Calculated properties

Task: estimate the PET-OMAD-S (machine-learned potential) result for TiNbCu2Si4 (P4mm).
Answer: volume of the conventional unit cell (Z = 1) 108.5 Å³

Task: estimate the PET-OMat-S (machine-learned potential) result for HfSnTi2O8 (P2).
Answer: volume of the conventional unit cell (12 atoms) 156.2 Å³

Task: estimate the DFT (PBEsol) result for tetragonal AuO4P (I-4, No. 82).
Answer: volume of the conventional unit cell (Z = 2) 149.9 Å³

Q: What does PET-OMAD-S (machine-learned potential) give for trigonal AlAs6GaIn4 (P3m1, No. 156)?
A: The volume of the conventional unit cell is 317.0 Å³ and the number of formula units Z is 1.

Q: What does r2SCAN meta-GGA give for tetragonal I2Zn (P-4m2, No. 115)?
A: The volume of the conventional unit cell (Z = 1) is 115.0 Å³ and the volume per atom is 38.34 Å³.

Task: estimate the r2SCAN meta-GGA result for hexagonal NiSiTh (P63/mmc, No. 194).
Answer: volume of the conventional unit cell (6 atoms) 116.7 Å³

Task: estimate the r2SCAN meta-GGA result for cubic Au3Sn (Fm-3m, No. 225).
Answer: volume of the conventional unit cell 309.5 Å³, number of formula units Z 4 and volume per atom 19.34 Å³

Q: What does r2SCAN+rVV10 give for monoclinic CuF7OSn (Pc, No. 7)?
A: The volume of the conventional unit cell is 971.2 Å³ and the number of formula units Z is 8.